Calculated properties

* RhPoAt in C2/m, nanosheet, 1L: r2SCAN+D3(BJ) cleavage energy Ecl 0.4 J m⁻²
* AlAgSiTe₄ in I4̄: HSE06 theoretical bandgap 1.9 eV
* 2H-MoS2 in P63/mmc, P on S's site next to a vacancy of Mo: HSE06 (remark: P_S–v_Mo(-1) can rearrange into a lower defect; P_S–v_Mo can rearrange into a lower defect) binding energy Eb (Fermi energy at mid-gap, positive = bound) 0.91 eV
* AuRh₂Ba₆ in P3̄1m: r2SCAN zz component of the Ba electric-field-gradient tensor in its principal axis system -5.56 ×10²¹ V/m², asymmetry parameter of the electric field gradient at Ba 0.76, magnitude of CQ(Ba) 31.7 MHz, highest NQR transition frequency for Ba 17.3 MHz, zz component of the Rh electric-field-gradient tensor in its principal axis system -1.63 ×10²¹ V/m², asymmetry parameter of the electric field gradient at Rh 0.00
* C12H6N4 in P-1: r2SCAN+rVV10 stiffness matrix element C45 -2.2 GPa, stiffness matrix element C46 0.9 GPa, stiffness matrix element C56 -3.0 GPa
* CuRu₂W in Cmcm: HSE06 average DOS within approximately ±0.2 eV of the Fermi level 0.482 states/eV per atom
* CaMg5Ag2 in Immm: r2SCAN volume per atom 23 Å3/atom
* Hg₂RaF₈ in I422: HSE06 theoretical bandgap 2.3 eV
* AlAg₅Pd₂ in Pbam: r2SCAN per-atom electron population of the occupied Pd(4d) states 9.5, Pd 4d-band center vs. EF (occupied states) -2.93 eV, per-atom electron population of the occupied Ag(4d) states 9.8, Ag 4d-band center vs. EF (occupied states) -4.87 eV, per-atom electron population of the occupied Al(3p) states 2.3, Al 3p-band center vs. EF (occupied states) -3.76 eV
* Al₂Ba₃Ge₃ in Pnma, (100) surface plane: r2SCAN electron work function 2.6 eV
* VTlRbCl₄ in I4mm: r2SCAN+U+rVV10 zz component of the V electric-field-gradient tensor in its principal axis system -1.22 ×10²¹ V/m², asymmetry parameter of the electric field gradient at V 0.00, magnitude of CQ(V) 1.54 MHz, highest NQR transition frequency for V 0.329 MHz
* GaGeBi₂ in Fm3̄m: HSE06 (remark: doubtful) average DOS within approximately ±0.2 eV of the Fermi level 0.560 states/eV per atom, mean magnitude of the group velocity on the Fermi surface 11.28 10⁵ m/s
* thallium monosulfide (TlS) in R3̄m: r2SCAN+rVV10 electronic density of states at the Fermi level N(EF) 0.066 per eV per atom
* AgIn2Ga5 in P21/m: r2SCAN minimum silver–gallium bond distance d_min 2.56 Å, nearest-neighbour spacing d(Ga–Ga) 2.63 Å, minimum indium–gallium bond distance d_min 2.96 Å
* SnAs₃Te₆ in P2₁/m: r2SCAN+rVV10 theoretical Eg^SOC 0.00 eV
* PdGaSb in F-43m: r2SCAN bare Drude plasma energy 6.21 eV, energy of the lowest plasmon mode 14.00 eV, solar absorptance αs (opaque) 37 %, luminous transmittance T_lum for a 10 nm thin film 16 %, average interband ε₂ between 800 and 2500 nm 22